DFT results

ThAl4C4 (space group I4/m) by HSE06 + spin-orbit coupling => undoped Seebeck coefficient (a, 300 K) -42 μV/K, undoped Seebeck coefficient (a, 600 K) 16 μV/K, undoped Seebeck coefficient (a, 900 K) 47 μV/K, undoped Seebeck coefficient (c, 300 K) -529 μV/K, undoped Seebeck coefficient (c, 600 K) -352 μV/K, undoped Seebeck coefficient (c, 900 K) -272 μV/K
PtSi₃As₂ (space group P1) by HSE06 + spin-orbit coupling => undoped Seebeck coefficient (600 K) -200 μV/K, undoped Seebeck coefficient (900 K) -173 μV/K
α-silver gallium oxide by r²SCAN + spin-orbit coupling (remark: The undoped crystal's own electrons and holes change the coefficient by 10 μV/K or more up to 10¹⁸ per cm³ at 900 K, and the second set's often at heavier doping and lower temperature too. Those values hang on the gap, and on giving electrons and holes the same relaxation time. r2SCAN usually makes a gap too narrow. HSE06 gives these bands a gap of 2.01 eV) => undoped Seebeck coefficient (a, 600 K) -249 μV/K, undoped Seebeck coefficient (a, 900 K) -140 μV/K, undoped Seebeck coefficient (c, 600 K) -600 μV/K, undoped Seebeck coefficient (c, 900 K) -422 μV/K
HgCd₂O₃ (space group R3̄m) by HSE06 + spin-orbit coupling => undoped Seebeck coefficient (a, 900 K) -392 μV/K, undoped Seebeck coefficient (c, 900 K) -568 μV/K
Li₃DySb₂ (space group P3̄m1) by r²SCAN + spin-orbit coupling (remark: The undoped crystal's own electrons and holes change the coefficient by 10 μV/K or more up to 10¹⁹ per cm³ at 300 K, up to 10²⁰ at 600 K and up to 10²⁰ at 900 K, and the second set's often at heavier doping and lower temperature too. Those values, of which some even have their sign reversed, hang on the overlap, and on giving electrons and holes the same relaxation time. r2SCAN can close a real gap. In the DFT code and without spin-orbit coupling, HSE06 gives these bands a gap of 0.12 eV) => undoped Seebeck coefficient (a, 300 K) -103 μV/K, undoped Seebeck coefficient (a, 600 K) -111 μV/K, undoped Seebeck coefficient (a, 900 K) -102 μV/K, undoped Seebeck coefficient (c, 300 K) 33 μV/K, undoped Seebeck coefficient (c, 600 K) 54 μV/K, undoped Seebeck coefficient (c, 900 K) 66 μV/K
delafossite copper gallium oxide by r²SCAN + spin-orbit coupling (remark: The undoped crystal's own electrons and holes change the coefficient by 10 μV/K or more up to 10¹⁸ per cm³ at 900 K, and the second set's often at heavier doping and lower temperature too. Those values hang on the gap, and on giving electrons and holes the same relaxation time. r2SCAN usually makes a gap too narrow. HSE06 gives these bands a gap of 2.43 eV) => undoped Seebeck coefficient (a, 900 K) -234 μV/K, undoped Seebeck coefficient (c, 900 K) -641 μV/K
TaAs2 (space group C2/m) by r²SCAN + spin-orbit coupling (remark: The undoped crystal's own electrons and holes change the coefficient by 10 μV/K or more up to 10²⁰ per cm³ at 300 K, up to 10²⁰ at 600 K and up to 10²¹ at 900 K, and the second set's often at heavier doping and lower temperature too. Those values, of which some even have their sign reversed, hang on the overlap, and on giving electrons and holes the same relaxation time. r2SCAN can close a real gap. HSE06 gives these bands no gap) => undoped Seebeck coefficient (third, 300 K) 34 μV/K, undoped Seebeck coefficient (third, 600 K) 25 μV/K, undoped Seebeck coefficient (third, 900 K) 19 μV/K
BaAl2Si2 (space group Pnma) by r²SCAN + spin-orbit coupling (remark: The undoped crystal's own electrons and holes change the coefficient by 10 μV/K or more up to 10²⁰ per cm³ at 300 K, up to 10²⁰ at 600 K and up to 10²¹ at 900 K, and the second set's often at heavier doping and lower temperature too. Those values, of which some even have their sign reversed, hang on the overlap, and on giving electrons and holes the same relaxation time. r2SCAN can close a real gap. HSE06 gives these bands no gap) => undoped Seebeck coefficient (c, 300 K) 22 μV/K, undoped Seebeck coefficient (c, 600 K) 32 μV/K, undoped Seebeck coefficient (c, 900 K) 43 μV/K